Simulation summary

According to r²SCAN+rVV10, Pb(111) on Ta-ended Ta2N(10−11) (ε-Fe2N structure) has an ideal work of separation (W_sep) of 2.63 J/m2, a work of adhesion (lesser of the work of separation and twice the metal surface energy) of 0.931 J/m2, an equilibrium wetting angle θeq of 0 ° and an interfacial distance of 1.73 Å.
At the r²SCAN+rVV10 level, P4/nmm BiOF(001) on R-3m CdCN2(01-12) shows a separation work of 0.52 J/m2, a shortest film–substrate distance of 2.42 Å and a potential step due to the interface dipole of -0.31 eV.